DFT results

Formula & Symmetry & Functional & Result \\
\hline
tetragonal LaSc$_{2}$S$_{4}$I & #123 & PBEsol & cell volume 238.0 Å³; number of atoms in the cell 8; volume per atom 29.74 Å³ \\
hexagonal Laves phase NbFe$_{2}$ & - & SevenNet-l3i5 (machine-learned potential) & cell volume 156.5 Å³; number of formula units Z 4 \\